crystal, symmetry, case, experimental value, theory, calculated band gap [eV]
Cu2 Ir1 Mg3, P-3m1, -, -, r2SCAN+SOC, 0.00
Cd3 S1 Se2, Cc, -, -, GW (G0W0@r2SCAN), 1.89
NaLi2NpCl6, R3, -, -, hybrid DFT (HSE06), 3.87
C11H12BrClN2O2, P-1, -, -, hybrid DFT (HSE06), 3.86
Cl1 In1 O3 Sr2, P4/nmm, on the lattice of Ba2InO3Cl, -, WC, 2.02
Cu5 O4 Si1, P21/c, -, -, hybrid DFT (HSE06), 1.79
Cl1 Sc1 Se1, P63mc, -, -, DD-r2SCANH+SOC, 3.49
CaFe2O4-type SrIn2O4, -, -1.2% uniaxial strain along [001], "unstrained SrIn2O4 (tunnel structure, Pnma): band gap = 3.6 eV", DD-r2SCANH, 4.51